First-principles data

[r²SCAN+rVV10] CrBa2S3 (space group Pnma, No. 62): root-mean-square displacement of Ba along one axis at 298 K = 0.103 Å, root-mean-square displacement of Cr along one axis at 298 K = 0.100 Å, root-mean-square displacement of S along one axis at 298 K = 0.108 Å
[DFT (r2SCAN)] V2Sr3H2O5 (space group Immm, No. 71): root-mean-square displacement of Sr along one axis at 298 K = 0.074 Å, root-mean-square displacement of V along one axis at 298 K = 0.058 Å, root-mean-square displacement of O along one axis at 298 K = 0.079 Å, root-mean-square displacement of H along one axis at 298 K = 0.144 Å
[r²SCAN+U] Ni2ZnAgF8 (space group C2/m, No. 12): root-mean-square displacement of Ag along one axis at 298 K = 0.087 Å, root-mean-square displacement of Zn along one axis at 298 K = 0.087 Å, root-mean-square displacement of Ni along one axis at 298 K = 0.082 Å, root-mean-square displacement of F along one axis at 298 K = 0.113 Å
[DFT (r2SCAN)] MnPdGe (space group P-62m): root-mean-square displacement of Mn along one axis at 298 K = 0.102 Å, root-mean-square displacement of Pd along one axis at 298 K = 0.111 Å, root-mean-square displacement of Ge along one axis at 298 K = 0.100 Å
[DFT (r2SCAN)] σ-AlNb2: root-mean-square displacement of Nb along one axis at 298 K = 0.064 Å, root-mean-square displacement of Al along one axis at 298 K = 0.070 Å
[DFT (r2SCAN)] Si2BAs (space group I-42d, No. 122): root-mean-square displacement of Si along one axis at 298 K = 0.067 Å, root-mean-square displacement of B along one axis at 298 K = 0.070 Å, root-mean-square displacement of As along one axis at 298 K = 0.064 Å
[r²SCAN+U] BiFeO3 (space group C2/c): root-mean-square displacement of Bi along one axis at 298 K = 0.084 Å, root-mean-square displacement of Fe along one axis at 298 K = 0.071 Å, root-mean-square displacement of O along one axis at 298 K = 0.096 Å
[r²SCAN+rVV10] beta-ReCl4 (space group P2/c, No. 13): root-mean-square displacement of Re along one axis at 298 K = 0.108 Å, root-mean-square displacement of Cl along one axis at 298 K = 0.142 Å
[r²SCAN+rVV10] ThCaK2Se4 (space group P2/m, No. 10): root-mean-square displacement of K along one axis at 298 K = 0.130 Å, root-mean-square displacement of Ca along one axis at 298 K = 0.105 Å, root-mean-square displacement of Th along one axis at 298 K = 0.087 Å, root-mean-square displacement of Se along one axis at 298 K = 0.101 Å
[r²SCAN+rVV10] CsAg2I3 (space group Pnma): root-mean-square displacement of Cs along one axis at 298 K = 0.224 Å, root-mean-square displacement of Ag along one axis at 298 K = 0.209 Å, root-mean-square displacement of I along one axis at 298 K = 0.201 Å
[DFT (r2SCAN)] CsCl-type HgLa (space group Pm-3m, No. 221): root-mean-square displacement of La along one axis at 298 K = 0.139 Å, root-mean-square displacement of Hg along one axis at 298 K = 0.167 Å
[r²SCAN+rVV10] AgTbTe2 (space group P-421m, No. 113): root-mean-square displacement of Ag along one axis at 298 K = 0.159 Å, root-mean-square displacement of Tb along one axis at 298 K = 0.107 Å, root-mean-square displacement of Te along one axis at 298 K = 0.109 Å